Simulation summary

When monoclinic Ta3ScO9 (P2_1/m) is calculated with DFT-r2SCAN, the magnetic moment is 0.00 μB per formula unit.
When rhombohedral PtMnO3 (R-3) is calculated with RS-DDH, the total spin moment is 0.00 μB/formula unit.
When Nb2Co12P7 (P-6) is calculated with DFT-PBE, the total magnetic moment is 7.46 μB per formula unit.
We ran DFT-r2SCAN on orthorhombic Ta2TiB4 (Immm) and found that its magnetic moment is 0.00 μB per formula unit.
We ran DFT-r2SCAN on Ni2Au (P2/c) (remark: the magnetic order is undecided) and found that its total spin moment is 1.46 μB/formula unit.
When trigonal Bi2SnAgRb (P-3m1) is calculated with DFT-r2SCAN, the total magnetic moment is 0.00 μB per formula unit.
We ran DFT-r2SCAN on tetragonal Sn2GaAgP4 (I-4) and found that its net magnetic moment is 0.00 μB per formula unit.
When tetragonal Ga3Fe2Mn (P4/mmm) is calculated with DFT-r2SCAN, the net magnetic moment is 0.00 μB per formula unit.
We ran DFT-r2SCAN on orthorhombic Be2Co (Cmcm) and found that its net moment per formula unit is 0.00 μB.
When orthorhombic BiZn2Y6 (Immm) is calculated with DFT-r2SCAN, the total magnetic moment is 0.00 μB/formula unit.
We ran DFT-HSE06 on tetragonal In4Sb3P (I-42m) and found that its total spin moment is 0.00 μB/formula unit.
When hexagonal Sn6Mn6Zr (P6/mmm) is calculated with DFT-r2SCAN (remark: other calculations of this phase find no net moment), the total magnetic moment is 14.04 μB/formula unit.
We ran DFT-r2SCAN on Th3Ni4In13 (Pm-3n) and found that its magnetic moment is 0.00 μB/formula unit.
When orthorhombic AgCo3La2Si4 (C222) is calculated with DFT-PBEsol (remark: another spin order may be lower), the total spin moment is 2.11 μB per formula unit.
When tetragonal bismuth copper oxysulfide (BiCuOS) (P4/nmm) is calculated with DFT-HSE06, the net magnetic moment is 0.00 μB per formula unit.
When tetragonal NbTiY2Ge2 (P-4m2) is calculated with DFT-PBEsol (remark: doubtful: two programs disagree under PBEsol; other calculations of this phase find no net moment), the total magnetic moment is 0.61 μB/formula unit.
When B2 TiCu is calculated with DFT-r2SCAN, the magnetic moment is 0.95 μB per formula unit.
We ran r²SCAN+rVV10 on TlYP2Se6 (P21) and found that its magnetic moment per formula unit is 0.00 μB.
We ran DFT-r2SCAN on hexagonal ZnKP (P6_3/mmc) and found that its total magnetic moment per formula unit is 0.00 μB.
We ran DFT-PBEsol on Tb2CuInC (P4/mmm) (remark: another spin order may be lower) and found that its total spin moment is 12.38 μB per formula unit.
We ran DFT-PBE on rhombohedral lithium perrhenate (LiReO4) (R3m) and found that its total spin moment is 0.00 μB/formula unit.
When tetragonal VPb3O4F (I4/mcm) is calculated with DFT-r2SCAN, the total spin moment per formula unit is 0.00 μB.
We ran DFT-r2SCAN on tetragonal Au2OsTa4 (I4/mmm) and found that its magnetic moment per formula unit is 0.00 μB.
When cubic PtRa2 (Fm-3m) is calculated with r²SCAN+rVV10, the magnetic moment per formula unit is 0.00 μB.